Calculated properties

crystal & space group & case & method & remark & thermoelectric power at 300 K and a carrier density of 1e+18 cm⁻³ [uV/K] & thermoelectric power at 300 K and a carrier density of 1e+19 cm⁻³ [uV/K] & thermoelectric power at 300 K and a carrier density of 1e+20 cm⁻³ [uV/K] \\
\hline
LaAgSnTe3 & P21/m & holes & r2SCAN + spin-orbit coupling & The undoped crystal's own electrons and holes change the coefficient by 10 μV/K or more up to 10¹⁸ per cm³ at 900 K, and the second set's often at heavier doping and lower temperature too. Those values hang on the gap, and on giving electrons and holes the same relaxation time. r2SCAN usually makes a gap too narrow. HSE06 gives these bands a gap of 1.11 eV & 392 & 201 & 63 \\